[r²SCAN+rVV10 shifted to the HSE06 gap] Sn4InAs5 in R3m, rhombohedral: ordinary index n_o at 589 nm (E ⊥ c) = 3.88, refractive index n_c at 589 nm = 3.47
[r2SCAN meta-GGA] WOs3K2O12 in Cm, monoclinic: ΔE_hull = 27 meV atom⁻¹, cohesive energy = 5.37 eV per atom, mass per unit volume = 6.44 g cm⁻³, formation enthalpy with spin-orbit coupling = -1.586 eV per atom
[r²SCAN+rVV10] AgTe2Se in I4/mmm, tetragonal: real part of the relative permittivity at 633 nm = -18, imaginary part of the relative permittivity at 633 nm = 5.3
[r2SCAN meta-GGA] BaInGaF6 in P3m1: bulk modulus K = 47 GPa
[r²SCAN shifted to the HSE06 gap] CdSb2O6 in P-31m, trigonal: long-wavelength limit of the optical refractive index n_∞ = 1.90, electronic part of the relative permittivity (ε_el) = 3.63, 589 nm refractive index = 1.94, long-wavelength refractive-index anisotropy = 0.062, 589 nm birefringence = 0.062, Abbe number = 35
[r2SCAN meta-GGA] Zn6NiIr in Pmm2, orthorhombic: density of states within about 0.2 eV of the Fermi energy = 0.320 states/eV per atom, G_VRH = 50.55 GPa, Young's modulus E in the Hill approximation = 135.8 GPa, Poisson's ratio (Hill) = 0.343, polycrystalline longitudinal sound velocity = 4.566 km/s, polycrystalline shear wave velocity = 2.234 km/s
[r2SCAN meta-GGA] AgSr4 in Fdd2, orthorhombic: elastic tensor component C11 = 28.6 GPa, elastic tensor component C12 = 9.1 GPa, elastic tensor component C13 = 8.7 GPa, elastic tensor component C22 = 25.4 GPa, elastic tensor component C23 = 10.1 GPa, elastic tensor component C33 = 23.1 GPa
[r²SCAN+rVV10] C16H18N2O3 in P2_1, monoclinic: n-type DOS effective mass = 2.5 m_e, effective density of states in the conduction band at 300 K = 9.7e+19 cm^-3, energy separation between the two lowest conduction bands = 0.08 eV, effective mass (holes) = 15 m_e, valence band DOS mass = 9.8 m_e, effective DOS N_v (T = 300 K) = 7.7e+20 cm^-3
[PBEsol+DMFT at 600 K with a fixed double counting, paramagnetic] CrCo2Ge in Fm-3m, cubic, double counting: fixed, bands: pbesol, kelvin: 600: gap in the paramagnetic DMFT spectral function = 0.0 eV, DMFT persistent local moment = 2.90 Bohr magnetons, DMFT local moment μ_loc (instantaneous) = 3.27 Bohr magnetons
[r2SCAN meta-GGA] ordered TiGa1.5Al0.5 in Cmmm, orthorhombic: Ti-site V_zz = 1.64 ×10²¹ V/m², Ti-site field-gradient asymmetry parameter = 0.66, absolute value of the nuclear quadrupole coupling constant of titanium = 9.79 MHz, highest ν_NQR(Ti) = 2.00 MHz, Al-site V_zz = 3.18 ×10²¹ V/m², Al-site field-gradient asymmetry parameter = 0.30
[r2SCAN meta-GGA] Gd2O3 in C2/m, monoclinic: shear modulus of elasticity = 57 GPa, E = 151 GPa [experimental value: Gd2O3 (Ia-3): Young's modulus 124 GPa (293 K); Gd2O3 (monoclinic, C2/m): shear modulus 58 GPa (polycrystal, 293 K, zero porosity, read from graph)]
[r²SCAN+rVV10] YInS3 in P21/m: shear modulus of elasticity = 15.7 GPa, E = 41.7 GPa, lateral contraction ratio ν = 0.32, mass per unit volume = 3.65 g cm⁻³, B = 38.4 GPa, universal anisotropy = 1.3